Computed values

r2SCAN+U gives TlCu2ZrF8 (C2/m, monoclinic) an on-site magnetic moment m_Cu of 0.41 Bohr magnetons. r2SCAN+rVV10 predicts that Cu2InSbS4 (Cm) has a rigidity modulus of 21 GPa and an E-modulus of 57 GPa. PBEsol predicts that Hf4TaMo3Ge4 (Pm) has an electronic DOS in a window of about ±0.4 eV centered on the Fermi energy of 0.366 states/eV per atom and an alloy formation enthalpy from the Pnma parent compounds HfMoGe and HfTaGe of -21.97 meV/atom. r2SCAN+rVV10 gives Ba3BiN (P63/mmc) a vibrational contribution to the free energy at 50 K of 20 meV/atom, a vibrational contribution to the free energy at 100 K of 12 meV/atom, a vibrational contribution to the free energy at 200 K of -20 meV/atom, a vibrational contribution to the free energy at 298 K of -62 meV/atom, a vibrational contribution to the free energy at 600 K of -237 meV/atom and a vibrational contribution to the free energy at 1000 K of -527 meV/atom.